According to PBEsol, RbAlPH (P63mc) has a lowest zone-center optical phonon frequency (negative if imaginary) of 62.76 cm⁻¹, an average high-frequency dielectric constant of 5.546, a zero-frequency electronic refractive index (directional average) of 2.355 and a birefringence Δn (n_e − n_o) of -0.366.